Computed values

Hf4SnC2Se in P-6m2; optB86b-vdW; cell volume V (Z = 1): 132.2 Å³
cubic calcium scandium silicate (Ca₃Sc₂Si₃O₁₂) in Ia-3d, #230; r²SCAN; conventional cell volume: 1835 Å³; number of formula units Z: 8; volume per atom: 11.47 Å³
monoclinic niobium pentafluoride (NbF₅) in C2/m, #12; vdW-DF2; unit cell volume: 712.8 Å³; number of formula units Z: 8
rhombohedral lithium rhenium nitride LiReN₂ in R-3m, #166; r2SCAN+rVV10; cell volume V (hexagonal axes, Z = 6): 218.9 Å³
trigonal Ga₂CO in P3m1, #156; AM05; cell volume (4 atoms): 49.35 Å³
monoclinic Ag₂CuSn₂ intermetallic in C2/m, #12; r²SCAN; volume of the conventional unit cell: 199.9 Å³; number of atoms in the cell: 10
triclinic magnesium tantalum oxide Mg₂Ta₂O₅ in P-1, #2; r²SCAN; unit cell volume (Z = 6): 609.7 Å³; volume per atom: 11.29 Å³
orthorhombic bromosilane (SiH₃Br) in Cmc2₁, #36; HSE06+D3; cell volume: 369.0 Å³; number of atoms in the cell: 20
orthorhombic AlGe₃O₈ in Cmmm, #65; r2SCAN+rVV10; conventional cell volume: 221.8 Å³; number of atoms in the cell: 24
trigonal Ag₂RbAsS₄ in P3₁21, #152; r2SCAN+rVV10; unit cell volume (Z = 3): 588.7 Å³
hexagonal vanadium bismuth antimonide V₆BiSb in P-6m2, #187; PBE; unit-cell volume (8 atoms): 127.6 Å³
Li7O2 in P21/m; r²SCAN; cell volume V (18 atoms): 221.6 Å³; volume per atom: 12.31 Å³
rhombohedral indium gallium antimonide In₂Ga₅Sb₇ in R3m, #160; HSE06; cell volume V (hexagonal axes, Z = 3): 1287 Å³
trigonal PbSi₂CGe₂ in P3m1, #156; PBE; volume of the unit cell: 115.0 Å³; number of atoms in the cell: 6
tetragonal Sn₃Ge₂C in I-4m2, #119; r2SCAN+D3(BJ); cell volume: 285.7 Å³; number of atoms in the cell: 12
tetragonal Li₄Cs₄PoTe₃ in I4mm, #107; r²SCAN; cell volume: 869.7 Å³; number of atoms in the cell: 24